| Formula | Symmetry | System | Functional | Remark | Result |
|---|---|---|---|---|---|
| MgVI4 | P2/m | - | PBEsol+DMFT | - | largest lasting magnetic moment of any d shell in the paramagnetic regime 3.020 μ_B; largest instantaneous d-electron local moment 3.110 μ_B |
| LiCoN | Pmn21 | +4.5% biaxial strain in the (010) plane | PBEsol+DMFT | - | largest lasting magnetic moment of any d shell in the paramagnetic regime 0.361 μ_B; largest instantaneous d-electron local moment 1.621 μ_B; m*/m_band 1.555 |
| CrFeIr2 | Pmm2 | - | PBEsol+DMFT | - | largest lasting magnetic moment of any d shell in the paramagnetic regime 0.466 μ_B; largest instantaneous d-electron local moment 2.027 μ_B |
| ScCoAgZn | Imm2 | - | PBEsol+DMFT | - | largest lasting magnetic moment of any d shell in the paramagnetic regime 0.682 μ_B; largest instantaneous d-electron local moment 1.510 μ_B; m*/m_band 1.858 |
| Ti4NiGaN2 | P-6m2 | uniaxial [1-100] strain of -1% | PBEsol+DMFT | - | largest lasting magnetic moment of any d shell in the paramagnetic regime 0.126 μ_B; largest instantaneous d-electron local moment 1.549 μ_B; m*/m_band 1.220 |
| Fe7Pt9 | I4/mmm | - | PBEsol+DMFT | not the ground state | largest lasting magnetic moment of any d shell in the paramagnetic regime 2.841 μ_B; largest instantaneous d-electron local moment 2.994 μ_B |
| CrIr | P4/mmm | - | PBEsol+DMFT | - | largest lasting magnetic moment of any d shell in the paramagnetic regime 0.528 μ_B; largest instantaneous d-electron local moment 2.109 μ_B; m*/m_band 1.444 |
| Zr5RuAl4 | P4/mmm | - | PBEsol+DMFT | - | largest lasting magnetic moment of any d shell in the paramagnetic regime 0.075 μ_B; largest instantaneous d-electron local moment 1.485 μ_B; m*/m_band 1.012 |
| CrAs2Se6 | R3 | - | PBEsol+DMFT | - | largest lasting magnetic moment of any d shell in the paramagnetic regime 2.911 μ_B; largest instantaneous d-electron local moment 3.208 μ_B |
| Ba2CoAu | R3m | on the lattice of Ba2IrAu | PBEsol+DMFT | - | largest lasting magnetic moment of any d shell in the paramagnetic regime 1.242 μ_B; largest instantaneous d-electron local moment 1.643 μ_B; m*/m_band 3.161 |
| LaNiSnSi | Cmcm | - | PBEsol+DMFT | - | largest lasting magnetic moment of any d shell in the paramagnetic regime 0.046 μ_B; largest instantaneous d-electron local moment 0.984 μ_B; m*/m_band 1.095 |
| Y2Cu2O5 | C2/m | - | PBEsol+DMFT | - | largest lasting magnetic moment of any d shell in the paramagnetic regime 0.540 μ_B; largest instantaneous d-electron local moment 0.868 μ_B; m*/m_band 5.439 |
| Co3InAl2 | P4/mmm | - | PBEsol+DMFT | - | largest lasting magnetic moment of any d shell in the paramagnetic regime 0.187 μ_B; largest instantaneous d-electron local moment 1.354 μ_B; m*/m_band 1.508 |
| TiCo2Ge | I4/mmm | - | PBEsol+DMFT | - | largest lasting magnetic moment of any d shell in the paramagnetic regime 0.489 μ_B; largest instantaneous d-electron local moment 1.437 μ_B; m*/m_band 1.872 |
| CsMnOSe | P4/nmm | - | PBEsol+DMFT | not the ground state | largest lasting magnetic moment of any d shell in the paramagnetic regime 4.557 μ_B; largest instantaneous d-electron local moment 4.615 μ_B |
| TiAu2Ga | P4/mmm | - | PBEsol+DMFT | - | largest lasting magnetic moment of any d shell in the paramagnetic regime 0.518 μ_B; largest instantaneous d-electron local moment 1.693 μ_B; m*/m_band 1.427 |
| NbRuO4 | Cmmm | - | PBEsol+DMFT | - | largest lasting magnetic moment of any d shell in the paramagnetic regime 0.860 μ_B; largest instantaneous d-electron local moment 1.391 μ_B |
| Zr6CrSb2 | P-62m | - | PBEsol+DMFT | - | largest lasting magnetic moment of any d shell in the paramagnetic regime 0.471 μ_B; largest instantaneous d-electron local moment 2.093 μ_B; m*/m_band 1.085 |
| HfFe2B2 | I4/mmm | ε_biax = +1.5% in the (001) plane | PBEsol+DMFT | - | largest lasting magnetic moment of any d shell in the paramagnetic regime 0.732 μ_B; largest instantaneous d-electron local moment 1.875 μ_B; m*/m_band 1.859 |
| V5CrFe4 | P4/mmm | - | PBEsol+DMFT | - | largest lasting magnetic moment of any d shell in the paramagnetic regime 0.743 μ_B; largest instantaneous d-electron local moment 1.895 μ_B; m*/m_band 1.722 |
| CaPdF5 | C2/c | - | PBEsol+DMFT | - | largest lasting magnetic moment of any d shell in the paramagnetic regime 0.880 μ_B; largest instantaneous d-electron local moment 1.153 μ_B |
| Ni5AlAs | P4/mmm | - | PBEsol+DMFT | - | largest lasting magnetic moment of any d shell in the paramagnetic regime 0.039 μ_B; largest instantaneous d-electron local moment 0.990 μ_B; m*/m_band 1.346 |
| TiMn2O6 | P-31m | neutral O interstitial, 27-atom cell | PBEsol+DMFT | not the ground state | largest lasting magnetic moment of any d shell in the paramagnetic regime 2.894 μ_B; largest instantaneous d-electron local moment 3.104 μ_B |
| HfFeRhTl | F-43m | - | PBEsol+DMFT | - | largest lasting magnetic moment of any d shell in the paramagnetic regime 0.600 μ_B; largest instantaneous d-electron local moment 1.840 μ_B; m*/m_band 1.832 |
| Pd3Ni | - | film with its surfaces parallel to the (0001) planes, approximately 9 Å thick, with Pt on the outermost Pd sites | PBEsol+DMFT | - | largest lasting magnetic moment of any d shell in the paramagnetic regime 0.844 μ_B; largest instantaneous d-electron local moment 1.095 μ_B |
| VFe4Al3 | P4/mmm | - | PBEsol+DMFT | - | largest lasting magnetic moment of any d shell in the paramagnetic regime 0.581 μ_B; largest instantaneous d-electron local moment 1.790 μ_B |